Simulation summary

According to PET-OMat-S (machine-learned potential), Mg1 O10 Sn4 Zn1 [Amm2, No. 38] has a unit cell volume of 434.8 Å³ and a number of formula units Z of 2.
According to r2SCAN+rVV10, Cl4 Cs2 O2 Pu1 [C2/m, No. 12] has a conventional cell volume of 508.1 Å³ and a number of formula units Z of 2.
At the PET-OMAD-S (machine-learned potential) level, Hg1 Mg3 [Pm-3m, No. 221] shows a unit cell volume (4 atoms) of 82.98 Å³.
At the r²SCAN level, K4Li2CaSiAs4 [I-42m] shows a unit cell volume (Z = 2) of 631.9 Å³.
At the r²SCAN level, Cr6 Mo1 Nb1 [P4/mmm, No. 123] shows a volume of the conventional unit cell of 101.1 Å³ and a number of atoms in the cell of 8.
According to MS-PBEl, Bi1 Cu1 Sn1 [F-43m, No. 216] has a conventional cell volume (Z = 4) of 287.8 Å³ and a volume per atom of 23.98 Å³.
According to r²SCAN, C2 Ge1 Sn1 V4 [P-6m2, No. 187] has a unit cell volume of 100.5 Å³ and a number of formula units Z of 1.
At the r²SCAN level, Ga1 In9 Pb2 [P4/mmm, No. 123] shows a cell volume V (12 atoms) of 321.9 Å³ and a volume per atom of 26.83 Å³.
According to TM, LaZnSi [P63/mmc] has a cell volume (Z = 2) of 131.2 Å³.
At the PET-OMat-S (machine-learned potential) level, Ag2 Pb1 Pd3 [Cmmm, No. 65] shows a unit cell volume (Z = 2) of 210.8 Å³ and a volume per atom of 17.57 Å³.
At the PET-OMat-S (machine-learned potential) level, Ga1 Ni1 Pd6 [P4/mmm, No. 123] shows a cell volume (8 atoms) of 117.3 Å³.
According to PET-OMAD-S (machine-learned potential), ZrS2 [Fd-3m] has a conventional cell volume of 1083 Å³ and a number of atoms in the cell of 48.
At the r2SCAN+U level, KNiF4 [P4/mmm] shows a cell volume V (6 atoms) of 85.56 Å³ and a volume per atom of 14.26 Å³.
At the CAM-B3LYP level, CdHg2BeTe4 [I-4] shows a unit cell volume (Z = 2) of 506.9 Å³ and a volume per atom of 31.68 Å³.
According to SOGGA, B1 Ta1 [Cmcm, No. 63] has a cell volume V of 88.53 Å³ and a number of formula units Z of 4.
According to PBE, CuAl [Pm-3m] has a unit cell volume of 26.91 Å³ and a number of atoms in the cell of 2.
According to HSE06, In1 K1 S1 [Cmcm, No. 63] has a cell volume (Z = 4) of 361.0 Å³.
According to r²SCAN, Ac [Fm-3m] has a volume of the conventional unit cell (4 atoms) of 184.6 Å³.
According to SevenNet-0 (machine-learned potential), As3 B5 In1 P3 [Cm, No. 8] has a unit-cell volume of 347.5 Å³ and a number of formula units Z of 2.
According to r²SCAN, Mn2Fe3Al4 [P-3m1] has a conventional cell volume (9 atoms) of 117.5 Å³.
At the r2SCAN+rVV10 level, K2 Li1 Np1 Se4 [P2/m, No. 10] shows a unit cell volume of 219.3 Å³ and a number of atoms in the cell of 8.
At the PET-OMat-S (machine-learned potential) level, C4 Ge1 Si2 Sn1 [Pm, No. 6] shows a volume of the unit cell of 98.75 Å³, a number of formula units Z of 1 and a volume per atom of 12.34 Å³.
According to HSE06, Ni2 Ta1 W3 [Fmm2, No. 42] has a unit cell volume (24 atoms) of 342.2 Å³.
At the r²SCAN level, HfZrPt2Sn2 [Pm] shows a volume of the conventional unit cell of 514.8 Å³, a number of formula units Z of 4 and a volume per atom of 21.45 Å³.